amorphous Ta65Zn35 oxide | r2SCAN (remark: a learned potential made the glass) | static dielectric constant: 16.318